compound, symmetry, system, theory, remark, WF [eV]
Ba2Pd4In3Sn, P-4m2, "(101) surface, ending in Ba over PdIn", r2SCAN, -, 2.63
TbPdIn, "P-62m, #189", "(10-10) facet, outermost layer TbPdIn, subsurface In", r2SCAN, -, 3.78
Nb3AlC2, "P63/mmc, #194", "(10-11) facet, outermost layer Nb, subsurface C, Al (out of AlC), Nb, Nb, Nb, C (out of AlC) and C", r2SCAN, -, 3.48
Rh2CoAl, "Fm-3m, #225", (331) facet, r2SCAN, -, 4.66
HgGeTe, P3m1, "(0001) surface, ending in half a plane of Hg over Ge", r²SCAN+rVV10, -, 3.53
Ta5P6, "P63/mcm, #193", (0001) facet, r2SCAN, -, 3.31
IrO3, P6322, "(0001) surface, ending in half a plane of O over Ir", r2SCAN, -, 6.95
CuPSe, "Pnma, #62", (010) facet, r2SCAN, -, 5.27
L12 TiIr3, -, "(311) facet, 5.8 Å film", PBEsol, -, 4.63
TaPd6Cu5, -, "thin film exposing the (010) face, about 12 Å thick ({110} on the underlying tetragonal axes), with Ag for the outermost Cu", r2SCAN, -, 4.48
Sc3MgO, "Pm-3m, #221", "(111) facet, outermost layer Sc3Mg, subsurface O", r2SCAN, -, 3.98
NaAlSbAs3, Pnma, (101) surface, r²SCAN+rVV10, -, 3.78
Cu3Sn2Si3P6, "I-43m, #217", (110) facet, PBEsol, -, 4.77
TaFeRu2, Fm-3m, "(111) surface, ending in Fe over Ru", r2SCAN, -, 4.32
URuSb2, "P4/nmm, #129", "(001) facet, outermost layer half a plane of Sb, subsurface U", r2SCAN, -, 4.69
TiIrCoSi, F-43m, "(110) surface, 6.3 Å film", PBEsol, not the ground state, 4.46
NiPtP6, "C2/m, #12", (100) facet, r2SCAN, -, 5.31
ZrPdSi, P-62m, "(10-10) surface, 17.1 Å film", HSE06, -, 3.18
Co2PtNi2, "I4/mmm, #139", "(110) facet, 7.3 Å film", r²SCAN+rVV10, -, 4.94
Sc3Cu2Ga, "P-3m1, #164", (10-12) facet, r2SCAN, -, 3.76
SrZn5, "P6/mmm, #191", "(10-10) facet, outermost layer SrZn, subsurface Zn", r2SCAN, -, 2.68
Zr3TaC4, "Pm-3m, #221", "(210) facet, outermost layer Zr2C2, subsurface ZrTaC2", r2SCAN, -, 3.17
PbZr2O2, I4/mmm, (105) surface, r2SCAN, -, 4.10
Zr2TiTe6, C2/m, "(10-1) surface, ending in Te over Zr", r²SCAN+rVV10, -, 5.08